| Compound | Space group | System | Functional | Remark | E$_{vac}$ − E$_{VBM}$ [eV] |
|---|---|---|---|---|---|
| monoclinic boron monoselenide(20$\bar{1}$) surface | C2/m | - | r2SCAN+rVV10 | - | 5.55 |
| monoclinic SnCoLi$_{2}$S$_{4}$(011) surface | Pc | outermost layer 0.5 Li (out of LiS), subsurface S, from the bulk band edges | r²SCAN | - | 5.70 |
| monoclinic PtSSe | Cm | 2D sheet, 2 layers | HSE06+D3 | doubtful | 5.91 |
| huntite-type cerium scandium borate(10$\bar{1}$1) surface | - | outermost layer O, subsurface O and B, from the bulk band edges | HSE | - | 6.41 |